Calculated properties

| Formula | Space group | Case | Functional | Calculated minimum direct energy gap [eV] |
|---|---|---|---|---|
| KTlI₂ | R3̄m | at a pressure of 4 GPa | r2SCAN | 3.288 |